Computed values

Calculations on a 2D sheet of CdBr$_{2}$ (+2% uniaxial strain in its plane, at right angles to a shortest lattice vector, other dimensions held) with HSE yield an electron affinity of 3.8 eV.
With HSE, we obtain for a Co$_{3}$Rb$_{2}$S$_{4}$(112) slab (Ibam) (top layer S, then Rb, from the bulk band edges) a surface electron affinity of 2.7 eV.